Calculated properties

B1 TaC by r2SCAN => total magnetic moment 0.00 μB/formula unit
Y3SbTe6 (C2/m) by r²SCAN+rVV10 => net magnetic moment per formula unit 0.00 μB
RbBiS2 (R-3m, #166) by LDA => net magnetic moment 0.00 μB/formula unit
MoAl4 (Im-3m) by r2SCAN => total magnetic moment 0.00 μB/formula unit
LiTaTeO6 (R3, #146) by r²SCAN+rVV10 => magnetic moment 0.00 μB/formula unit
SnReF6 (R-3, #148) by LDA (remark: other calculations of this phase find no net moment) => total magnetic moment per formula unit 3.00 μB
PdNiF6 (R-3) by r2SCAN => magnetic moment 2.0 μB/formula unit
Hg4Hf5N4 (P6_3/mmc, #194) by r2SCAN => net moment 0.00 μB per formula unit
Ni4Co2AuIn3 (Pm, #6) by BLYP (remark: another spin order may be lower) => magnetic moment 4.19 μB per formula unit
Gd2Co2Pb (P4/mbm) by PBE+U (remark: another spin order may be lower) => magnetic moment 12.56 μB/formula unit
LiBi3O6 (R3, #146) by r²SCAN+rVV10 => net magnetic moment 0.00 μB/formula unit
CsPbO(CO3) (C2, #5) by r2SCAN => total spin moment 0.00 μB/formula unit